[r2SCAN meta-GGA] CsRu2O8 (R-3m): E_hull = 26 meV per atom, E_coh per atom = 4.25 eV atom⁻¹, N(EF) = 0.64 per eV per atom, bare electronic specific heat coefficient γ = 16.6 mJ/(mol K²), theoretical density = 3.73 g cm⁻³
[r2SCAN meta-GGA] CaIn₂N₂ (No. 166): E_hull = 81 meV per atom, E_coh per atom = 3.78 eV atom⁻¹, N(EF) = 0.004 per eV per atom, bare electronic specific heat coefficient γ = 0.05 mJ/(mol K²), theoretical density = 6.28 g cm⁻³
[r2SCAN+rVV10] Sn₃Se₂S (No. 71): E_hull = 63 meV per atom, E_coh per atom = 3.58 eV atom⁻¹, N(EF) = 0.012 per eV per atom, bare electronic specific heat coefficient γ = 0.18 mJ/(mol K²), theoretical density = 5.83 g cm⁻³, energy of formation including the spin-orbit interaction = -0.419 eV atom⁻¹
[r2SCAN meta-GGA] MnFe₃Rh₁₂ (No. 123): E_hull = 21 meV per atom, E_coh per atom = 5.29 eV atom⁻¹, N(EF) = 0.90 per eV per atom, bare electronic specific heat coefficient γ = 33.9 mJ/(mol K²), theoretical density = 11.15 g cm⁻³
[r2SCAN+rVV10] MnHf₃Te₈ (No. 166): E_hull = 39 meV per atom, E_coh per atom = 4.43 eV atom⁻¹, N(EF) = 0.30 per eV per atom, bare electronic specific heat coefficient γ = 8.4 mJ/(mol K²), theoretical density = 7.26 g cm⁻³, energy of formation including the spin-orbit interaction = -0.800 eV atom⁻¹
[r2SCAN+U+rVV10] Rb₂NaCu₂Br₆ (No. 12): E_hull = 58 meV per atom, N(EF) = 0.27 per eV per atom, bare electronic specific heat coefficient γ = 6.9 mJ/(mol K²), theoretical density = 3.86 g cm⁻³
[r2SCAN meta-GGA] Y₂MnGe₂ (No. 12): E_hull = 0.0 meV per atom, E_coh per atom = 4.68 eV atom⁻¹, N(EF) = 0.15 per eV per atom, bare electronic specific heat coefficient γ = 1.75 mJ/(mol K²), theoretical density = 5.95 g cm⁻³
[r2SCAN meta-GGA] Ni₂Rh₃Pt₃ (No. 47): E_hull = 26 meV per atom, E_coh per atom = 5.39 eV atom⁻¹, N(EF) = 1.03 per eV per atom, bare electronic specific heat coefficient γ = 19.44 mJ/(mol K²), theoretical density = 15.33 g cm⁻³, energy of formation including the spin-orbit interaction = -0.054 eV atom⁻¹